Task: estimate the DFT (r2SCAN) result for WMo [P4/nmm].
Answer: unscreened plasma frequency ωp from the r²SCAN functional 7.36 eV, line resistivity at 8 nm linewidth and 300 K (square cross-section, r2SCAN) 18.2 μΩ-cm, ρph(77 K) from Ziman's formula with r2SCAN 0.71 μΩ-cm, electron transport lifetime τtr at 300 K (Drude model, r2SCAN) 14.7 fs, temperature coefficient of the phonon-limited resistivity at 300 K in r2SCAN 0.377 % per K and resistivity ratio of the least conductive to the most conductive direction at the r2SCAN level 1.00